Calculated properties

crystal	space group	method	result
gadolinium cobalt carbide GdCoC	P42/mmc, #131	r²SCAN	volume of the unit cell 93.96 Å³; number of atoms in the cell 6; volume per atom 15.66 Å³
tin silicide SnSi7	P-43m, #215	GGA-PBE	volume of the conventional unit cell 176.7 Å³; number of atoms in the cell 8
V-Ru compound V5Ru3	P4/mmm, #123	r²SCAN-L	unit cell volume 107.2 Å³; number of formula units Z 1
Nb-Ag-Au compound NbAg3Au	Cm, #8	GGA-PBEsol	cell volume V (Z = 2) 167.8 Å³
Ca-Cd-Hg compound Ca3Cd2Hg	P-3m1, #164	LDA	cell volume V 150.3 Å³; number of atoms in the cell 6; volume per atom 25.05 Å³
La4AgHgCu2Sb8	I-42m, #121	PET-MAD-S 1.6 (machine-learned potential)	volume of the conventional unit cell 836.7 Å³; number of formula units Z 2
niobium arsenide Nb6As7	P-6m2, #187	r²SCAN	unit cell volume (13 atoms) 236.1 Å³
GeSi5	Pmma, #51	r²SCAN+rVV10	unit cell volume 245.3 Å³; number of formula units Z 2
alpha-quartz SiO2	P3221, #154	LDA	cell volume V (Z = 3) 110.2 Å³
barium rhenium oxide Ba16Re6O37	C2/m, #12	r²SCAN	cell volume V (Z = 2) 1906 Å³
lanthanum chromium technetium oxide La5Cr3Tc3O18	P1, #1	r²SCAN+U	unit cell volume (29 atoms) 359.6 Å³
indium iridium sulfide InIrS3	R-3, #148	r²SCAN+rVV10	unit cell volume (hexagonal axes, 30 atoms) 573.9 Å³
tungsten boride WB4	P63/mmc, #194	LDA	cell volume 80.20 Å³; number of formula units Z 2; volume per atom 8.020 Å³
La2MnMoO6	P21/c	r²SCAN	unit cell volume 261.6 Å³; number of atoms in the cell 20
LaRhSi3	I4mm	r²SCAN	unit-cell volume 180.0 Å³; number of atoms in the cell 10; volume per atom 18.00 Å³
Ca-Zn-Al compound CaZn2Al2	I4/mmm, #139	LDA	volume of the conventional unit cell (10 atoms) 180.2 Å³; volume per atom 18.02 Å³
barium strontium molybdenum oxide BaSrMo2O8	P-3m1, #164	HSE	volume of the conventional unit cell 242.3 Å³; number of formula units Z 1; volume per atom 20.19 Å³
C4H2CuN2O2	C2/c, #15	r²SCAN+rVV10	unit cell volume (Z = 8) 921.4 Å³
CaNiCN	P4/nmm, #129	r²SCAN	conventional cell volume 87.88 Å³; number of formula units Z 2
bismuth magnesium oxide BiMg2O4	Fd-3m, #227	r²SCAN	conventional cell volume 688.2 Å³; number of formula units Z 8; volume per atom 12.29 Å³
BaAlGe	P-6m2	r²SCAN	unit-cell volume (Z = 1) 85.41 Å³; volume per atom 28.47 Å³
AlB3Sb2As2	Cmm2, #35	GGA-PBEsol	unit cell volume (16 atoms) 290.9 Å³; volume per atom 18.18 Å³
platinum indium sulfide PtIn10S10	Pbam, #55	r²SCAN+rVV10	unit cell volume (42 atoms) 1006 Å³
WSBr2I2	P1, #1	rev-vdW-DF2	unit cell volume 406.5 Å³; number of formula units Z 2; volume per atom 33.88 Å³
Na2Co5I12	P2/m	r²SCAN+U	conventional cell volume 665.9 Å³; number of formula units Z 1
CdGaPSe	R3m	GGA-PBEsol	unit cell volume (hexagonal axes, Z = 3) 283.2 Å³; volume per atom 23.60 Å³
Pt-Pd compound PtPd	Pmmn, #59	EAM (force field)	cell volume V 58.98 Å³; number of atoms in the cell 4
Lu2In	P63/mmc	GGA-PBEsol	unit-cell volume 150.8 Å³; number of atoms in the cell 6; volume per atom 25.14 Å³
strontium copper oxide SrCu2O4	Fmmm, #69	HSE	cell volume V 394.2 Å³; number of formula units Z 4
Mo7W2Ir3Pt3Al9	P1, #1	HSE	volume of the conventional unit cell 360.4 Å³; number of atoms in the cell 24
Pt-Cu-Al compound Pt2CuAl	Fm-3m, #225	PET-MAD-S 1.6 (machine-learned potential)	conventional cell volume (Z = 4) 220.1 Å³
Zr2Nb3C2N3	R3m, #160	AM05	volume of the unit cell (hexagonal axes, 30 atoms) 336.2 Å³